Task: estimate the r²SCAN result for LaTa4Ge2 (space group Cmmm).
Answer: ρλ product along the least favorable axis 30.3 ×10⁻¹⁶ Ω m²

Q: What does GGA-PBEsol give for TiNi3 (space group P21/m)?
A: The computed E_gap is 0.00 eV.

Task: estimate the r²SCAN result for Zr4Co7Sn4 (space group I-42m, tetragonal).
Answer: volume per atom 16.1 A^3/atom

Q: What does r²SCAN give for SrNi2Rh (space group R-3m, rhombohedral)?
A: The enthalpy of formation is -0.08 eV/atom.

Task: estimate the r²SCAN + SOC result for Li4Pb3O8 (space group R-3m, rhombohedral).
Answer: magnitude of the valence-band spin splitting 0.00 meV, valence-band spin-splitting constant 0.00 eV Å, spin splitting of the conduction band 0.00 meV and linear spin-splitting coefficient of the conduction band 0.00 eV Å

Task: estimate the r²SCAN+rVV10 result for a-Sb0.15Te0.85 (remark: a learned potential made the glass; this method failed its lab check; its conductivities tend to be low).
Answer: Allen-Feldman thermal conductivity at 100 K 0.142 W m⁻¹ K⁻¹, Allen-Feldman thermal conductivity at 150 K 0.147 W m⁻¹ K⁻¹, Allen-Feldman thermal conductivity at 200 K 0.149 W m⁻¹ K⁻¹, Allen-Feldman thermal conductivity at 250 K 0.150 W m⁻¹ K⁻¹, Allen-Feldman thermal conductivity at 400 K 0.151 W m⁻¹ K⁻¹ and Allen-Feldman thermal conductivity at 500 K 0.151 W m⁻¹ K⁻¹

Task: estimate the r²SCAN result for Sc2Cu2Ge3 (space group Cmcm, orthorhombic).
Answer: unscreened Drude plasma frequency ħω_p 2.86 eV, lowest unscreened intraband plasma energy over electric-field directions 1.70 eV, lowest volume plasmon energy E_p 16.37 eV, solar-weighted absorptance of an optically thick sample 47 %, fraction of daylight transmitted by a 10-nm-thick film 20 % and energy width ΔE of the hyperbolic window 0.00 eV

Q: What does r²SCAN give for YNi5B2 (space group Immm, orthorhombic)?
A: The D(E_F) is 0.49 per eV per atom.

Task: estimate the PET-OMAD-S (machine-learned potential) result for Rb2MgGeTe4 (space group I-42m, tetragonal) (remark: without LO-TO splitting).
Answer: highest Γ-point phonon frequency 263 cm⁻¹

Q: What does HSE give for Au2InSn (space group P4/mmm, tetragonal) (lattice fixed to that of Au2AgSn)?
A: The computed E_gap is 0.00 eV.

Q: What does r²SCAN give for Fe6Ni5Zn (space group Cmmm)?
A: The principal EFG component V_zz at the Zn site is -0.86 ×10²¹ V/m², the asymmetry parameter η of the Zn EFG tensor is 0.37, the Zn NQCC (absolute value) is 2.53 MHz and the max. NQR freq. (Zn) is 0.738 MHz.

Q: What does HSE give for a Ba-on-Y antisite defect in Ba2YGaTe5 (space group Cmc21, orthorhombic) (remark: further charges may be stable)?
A: The acceptor level (1-/0) above E_v is 0.04 eV and the acceptor level (1-/0) below E_c is 1.04 eV.

Task: estimate the r²SCAN result for a neutral Ni vacancy in Ni3Si (space group Pm-3m) (Ni-rich).
Answer: formation energy 1.55 eV

Task: estimate the r²SCAN+DMFT at 600 K result for Mg4VO5 (space group R-3m, rhombohedral) (double counting: following, kelvin: 600).
Answer: relative DMFT spectral weight of the magnetic ions at the poorer gap edge (taken as 0 for no gap or a gap set by a wide band) 91 %

Q: What does r²SCAN+rVV10 give for Cs2KTlCl6 (space group Fm-3m, cubic)?
A: The n(Tl 6p) per atom summed over filled states is 1.4, the n(Cl 3p) per atom summed over filled states is 5.6 and the occupied Cl 3p band center relative to the valence band maximum is -0.79 eV.

Q: What does r²SCAN give for Al2WO6 (space group P42/mnm, tetragonal) (T = 600 K)?
A: The κ_L ∥ a (within one 100 nm grain) is 5.0 W m⁻¹ K⁻¹, the b-axis κ_ph within one 100 nm crystallite is 5.0 W m⁻¹ K⁻¹ and the lattice thermal conductivity along the c axis within a single 100 nm grain is 4.4 W m⁻¹ K⁻¹.